Simulation summary

1. AuCo2Sc5 (space group No. 140): r²SCAN σ_abs/V for a small spherical nanoparticle in water at λ = 400–700 nm 17 μm²/μm³, σ_abs/V for a small spherical nanoparticle in water at λ = 700–1350 nm 5.1 μm²/μm³
2. GePd4Y (space group No. 51): r²SCAN σ_abs/V for a small spherical nanoparticle in water at λ = 400–700 nm 14 μm²/μm³, σ_abs/V for a small spherical nanoparticle in water at λ = 700–1350 nm 4.3 μm²/μm³
3. Au3InPd4 (space group No. 139): r²SCAN σ_abs/V for a small spherical nanoparticle in water at λ = 400–700 nm 21 μm²/μm³, σ_abs/V for a small spherical nanoparticle in water at λ = 700–1350 nm 4.7 μm²/μm³
4. Ag4MgSr2Zn3 (space group No. 115): r²SCAN σ_abs/V for a small spherical nanoparticle in water at λ = 400–700 nm 25 μm²/μm³, σ_abs/V for a small spherical nanoparticle in water at λ = 700–1350 nm 2.7 μm²/μm³
5. Ga12La4Ni (space group No. 229): r²SCAN σ_abs/V for a small spherical nanoparticle in water at λ = 400–700 nm 12 μm²/μm³, σ_abs/V for a small spherical nanoparticle in water at λ = 700–1350 nm 3.2 μm²/μm³
6. La4Pt2Ru (space group No. 55): r²SCAN σ_abs/V for a small spherical nanoparticle in water at λ = 400–700 nm 16 μm²/μm³, σ_abs/V for a small spherical nanoparticle in water at λ = 700–1350 nm 6.5 μm²/μm³
7. AlPtZr2 (space group No. 38): r²SCAN σ_abs/V for a small spherical nanoparticle in water at λ = 400–700 nm 16 μm²/μm³, σ_abs/V for a small spherical nanoparticle in water at λ = 700–1350 nm 4.9 μm²/μm³
8. LaS (space group No. 194): r²SCAN+rVV10 σ_abs/V for a small spherical nanoparticle in water at λ = 400–700 nm 21 μm²/μm³, σ_abs/V for a small spherical nanoparticle in water at λ = 700–1350 nm 10 μm²/μm³
9. La5RuSn2 (space group No. 55): r²SCAN σ_abs/V for a small spherical nanoparticle in water at λ = 400–700 nm 15 μm²/μm³, σ_abs/V for a small spherical nanoparticle in water at λ = 700–1350 nm 5.6 μm²/μm³
10. AuGa4Pd2 (space group No. 12): r²SCAN σ_abs/V for a small spherical nanoparticle in water at λ = 400–700 nm 17 μm²/μm³, σ_abs/V for a small spherical nanoparticle in water at λ = 700–1350 nm 4.6 μm²/μm³
11. In3RuSc2 (space group No. 194): r²SCAN σ_abs/V for a small spherical nanoparticle in water at λ = 400–700 nm 16 μm²/μm³, σ_abs/V for a small spherical nanoparticle in water at λ = 700–1350 nm 4.3 μm²/μm³
12. In2IrLi (space group No. 225): r²SCAN σ_abs/V for a small spherical nanoparticle in water at λ = 400–700 nm 24 μm²/μm³, σ_abs/V for a small spherical nanoparticle in water at λ = 700–1350 nm 6.5 μm²/μm³